Calculated properties

We ran r2SCAN+SOC on La2PtSi2Ge (Pmm2) and found that its cell volume V is 134.6 Å³, its number of formula units Z is 1 and its volume per atom is 22.43 Å³.
When Mg2YIr2 (I4/mmm) is calculated with MS0, the unit cell volume is 194.2 Å³ and the number of formula units Z is 2.
We ran MACE-MPA-0 (machine-learned potential) on Ti5In4 (I4/mmm) and found that its volume of the unit cell (18 atoms) is 348.3 Å³.
We ran PBE+U on Li4TiCr3O8 (C2/m) and found that its conventional cell volume is 296.0 Å³, its number of formula units Z is 2 and its volume per atom is 9.250 Å³.
When rock-salt cadmium(II) selenide is calculated with DFT (LDA), the volume of the unit cell is 175.2 Å³ and the number of formula units Z is 4.
When Pd2VO4 (P42/mbc) is calculated with PBE+U, the conventional cell volume is 423.1 Å³, the number of formula units Z is 4 and the volume per atom is 15.11 Å³.
When NeArAs4O6 (Cm) is calculated with vdW-DF3-opt2, the volume of the conventional unit cell (24 atoms) is 459.8 Å³.
When YPdGe (Imm2) is calculated with DFT (r2SCAN), the unit cell volume is 700.2 Å³, the number of formula units Z is 12 and the volume per atom is 19.45 Å³.
We ran DFT (r2SCAN) on CaPt6Ga4 (P-6m2) and found that its volume of the conventional unit cell is 180.5 Å³, its number of formula units Z is 1 and its volume per atom is 16.41 Å³.
When zircon-type ScVO4 (I41/amd) is calculated with PET-OMat-S (machine-learned potential), the unit cell volume (Z = 4) is 292.5 Å³.
We ran DFT (r2SCAN) on wolframite-type scandium orthotantalate (P2/c) and found that its cell volume V (12 atoms) is 139.7 Å³.
When SrCaSeS (P4/mmm) is calculated with vdW-DF-cx, the unit cell volume is 105.2 Å³ and the number of formula units Z is 1.